Computed values

When Ga₄NP₂As (No. 8) is calculated with r2SCAN, the lowest ω_opt(Γ) (< 0 if imaginary) is 78.28 cm^-1.

We ran HSE06 on Mg₃Mn₃Se₄Te₂ (No. 156) (+3% (0001) biaxial strain, out-of-plane dimension fixed) (remark: not the ground state) and found that its lowest ω_opt(Γ) (< 0 if imaginary) is 26.09 cm^-1.